PBE+U predicts that Eu1 Ge1 O9 Si3 [P-6c2] has a unit-cell volume (28 atoms) of 360.6 Å³. DFT-PBEsol predicts that Cr1 Cs3 F12 Mn2 [Amm2] has a unit-cell volume of 615.5 Å³ and a number of atoms in the cell of 36. DFT-HSE06 gives Cd1 Ga2 Sc2 [P4/mbm] (remark: doubtful: it relaxed to a cell whose proportions differ from the given one's by over 8%) a unit-cell volume (Z = 2) of 198.3 Å³. PET-OMAD-S (machine-learned potential) gives stannite Cu2ZnGeS4 [I-42m] a unit-cell volume (16 atoms) of 290.7 Å³. DFT-PBEsol predicts that Cu4 Ge2 Ti3 [P-62m] has a unit-cell volume of 123.8 Å³ and a number of atoms in the cell of 9. SevenNet-0 (machine-learned potential) predicts that Bi1 Lu3 O6 Sb2 [C2/m] has a unit-cell volume (Z = 2) of 420.9 Å³. DFT-PBEsol predicts that Cd6 Se5 Te1 [P1] has a unit-cell volume (12 atoms) of 309.1 Å³ and a volume per atom of 25.76 Å³. DFT-PBE predicts that B4 Fe1 Mn3 [Pm] has a unit-cell volume (8 atoms) of 66.08 Å³ and a volume per atom of 8.260 Å³.